[r2SCAN meta-GGA] tetragonal EuAg2Ga2 in I4/mmm: unit cell volume = 208.6 Å³, number of formula units Z = 2
[r2SCAN meta-GGA] La4PdAgAu2 in R-3m: unit cell volume (hexagonal axes) = 635.8 Å³, number of formula units Z = 3, volume per atom = 26.49 Å³
[TM] trigonal TaMoSiC3 in P3m1: unit-cell volume = 73.51 Å³, number of formula units Z = 1, volume per atom = 12.25 Å³
[HSE06 hybrid DFT] Y4AsSb2Se in P2/m: cell volume V (Z = 1) = 214.4 Å³
[SCAN] FeGe in Pm-3m: volume of the unit cell (2 atoms) = 23.10 Å³, volume per atom = 11.55 Å³
[DFT (PBE)] tetragonal BiInO2Te in I4mm: cell volume V (10 atoms) = 200.1 Å³
[r2SCAN meta-GGA] cubic LiMg2Au in Fm-3m: volume of the unit cell = 278.7 Å³, number of formula units Z = 4
[MACE-MPA-0 (machine-learned potential)] rhombohedral LaTlS2 in R-3m: volume of the conventional unit cell (hexagonal axes, Z = 3) = 358.9 Å³, volume per atom = 29.91 Å³
[PBEsol+D3(BJ)] orthorhombic Mg2Cd2S3Te in Cmmm: volume of the conventional unit cell = 320.3 Å³, number of formula units Z = 2
[rev-vdW-DF2] trigonal CsKPdC2 in P3m1: unit cell volume = 136.8 Å³, number of atoms in the cell = 5
[DFT (PBEsol)] GeSnTeSe in Cm: volume of the unit cell = 422.1 Å³, number of atoms in the cell = 16
[PET-OMat-S (machine-learned potential)] monoclinic Ru2Co2NiSi10 in C2/m: unit cell volume = 412.3 Å³, number of formula units Z = 2
[PET-MAD-S 1.6 (machine-learned potential)] NaLaZr2O6 in Imm2: unit-cell volume = 269.4 Å³, number of formula units Z = 2, volume per atom = 13.47 Å³
[r2SCAN meta-GGA] monoclinic AgSn2Sb3 in Cc: unit-cell volume (24 atoms) = 819.6 Å³
[PET-MAD-S 1.6+D3(BJ) (machine-learned potential)] orthorhombic BiSeI in Cmc21: unit cell volume (Z = 4) = 410.4 Å³
[r2SCAN+rVV10] trigonal Zr2NbSe3Te3 in P3m1: volume of the conventional unit cell = 241.9 Å³, number of formula units Z = 1, volume per atom = 26.87 Å³